Calculated properties

Mg3CaC8 in Immm, #71 | HSE06 (remark: doubtful: it includes the strain energy of another functional's geometry) | enthalpy of mixing ΔH_mix from the P42/mnm end members MgC2 and CaC2 33.54 meV atom⁻¹